According to r²SCAN+rVV10 shifted to the HSE06 gap, RbNaHfCl6 (P-31c) has a static refractive index n(0) of 1.65, an optical permittivity ε_opt of 2.74, a RI at 589 nm of 1.68, a zero-frequency electronic birefringence Δn(0) of 0.000, a double refraction for 589 nm light of 0.000 and a reciprocal dispersive power of 35. According to r²SCAN shifted to the HSE06 gap, La₂BiO₅ (C2, no. 5) has a static refractive index n(0) of 2.12, an optical permittivity ε_opt of 4.51, a RI at 589 nm of 2.24, a zero-frequency electronic birefringence Δn(0) of 0.051, a double refraction for 589 nm light of 0.038 and a direct-transition absorption onset at α = 1 × 10⁴ cm⁻¹ of 2.57 eV. At the r²SCAN+rVV10 shifted to the HSE06 gap level, In₃SiF₇ (Cm, no. 8) shows a static refractive index n(0) of 1.98, an optical permittivity ε_opt of 3.93, a RI at 589 nm of 2.12, a zero-frequency electronic birefringence Δn(0) of 0.128, a double refraction for 589 nm light of 0.191 and a reciprocal dispersive power of 8.4. At the r²SCAN+rVV10 shifted to the HSE06 gap level, Ru(NH3)4(HSO3)2 (P21/c) shows a static refractive index n(0) of 1.74, an optical permittivity ε_opt of 3.03, a RI at 589 nm of 1.76, a zero-frequency electronic birefringence Δn(0) of 0.105, a double refraction for 589 nm light of 0.117 and a reciprocal dispersive power of 46. According to r²SCAN shifted to the HSE06 gap, Na₂AgZrF₈ (Cmmm, no. 65) has a static refractive index n(0) of 1.51, an optical permittivity ε_opt of 2.28, a RI at 589 nm of 1.54, a zero-frequency electronic birefringence Δn(0) of 0.168, a double refraction for 589 nm light of 0.222 and a reciprocal dispersive power of 12. At the r²SCAN+rVV10 shifted to the HSE06 gap level, MgSn₂Te₄ (C2/m, no. 12) shows a static refractive index n(0) of 4.65, an optical permittivity ε_opt of 21.6, a RI at 589 nm of 3.89, a zero-frequency electronic birefringence Δn(0) of 2.005, a double refraction for 589 nm light of 0.084 and a direct-transition absorption onset at α = 1 × 10⁴ cm⁻¹ of 0.64 eV. At the r²SCAN+rVV10 shifted to the HSE06 gap level, CaYbI₄ (P2/m, no. 10) shows a static refractive index n(0) of 1.90, an optical permittivity ε_opt of 3.59, a RI at 589 nm of 1.95, a zero-frequency electronic birefringence Δn(0) of 0.052, a double refraction for 589 nm light of 0.074 and a reciprocal dispersive power of 18. According to r²SCAN+rVV10 shifted to the HSE06 gap, Cs₂PaI₅Br (I4mm, no. 107) has a static refractive index n(0) of 1.85, an optical permittivity ε_opt of 3.42, a RI at 589 nm of 1.89, a zero-frequency electronic birefringence Δn(0) of 0.016, a double refraction for 589 nm light of 0.018 and a reciprocal dispersive power of 30. At the r²SCAN shifted to the HSE06 gap level, LiInRh₄O₈ (F4̄3m, no. 216) shows a static refractive index n(0) of 2.48, an optical permittivity ε_opt of 6.14, a RI at 589 nm of 2.71, a direct-transition absorption onset at α = 1 × 10⁴ cm⁻¹ of 2.42 eV, a theoretical E_onset − Eg of 0.07 eV and a direct-transition absorption onset at α = 10 × 10⁴ cm⁻¹ of 2.69 eV. Experiment gives NaIO3 (Pnma) a refractive index of 1.74 (orthorhombic, at 589 nm, greatest principal value). At the r²SCAN shifted to the HSE06 gap level, sodium iodate (Pnma, no. 62) shows a static refractive index n(0) of 1.87, an optical permittivity ε_opt of 3.49, a RI at 589 nm of 1.91, a zero-frequency electronic birefringence Δn(0) of 0.194, a double refraction for 589 nm light of 0.213 and a reciprocal dispersive power of 29. At the r²SCAN+rVV10 shifted to the HSE06 gap level, Na₂SrCeTe₄ (P2/m, no. 10) shows a static refractive index n(0) of 2.68, an optical permittivity ε_opt of 7.19, a RI at 589 nm of 3.07, a zero-frequency electronic birefringence Δn(0) of 0.233, a double refraction for 589 nm light of 0.407 and a direct-transition absorption onset at α = 1 × 10⁴ cm⁻¹ of 1.52 eV. At the r²SCAN shifted to the HSE06 gap level, Tl3TiOF5 (P1) shows a static refractive index n(0) of 1.89, an optical permittivity ε_opt of 3.58, a RI at 589 nm of 1.94, a zero-frequency electronic birefringence Δn(0) of 0.113, a double refraction for 589 nm light of 0.128 and a reciprocal dispersive power of 26.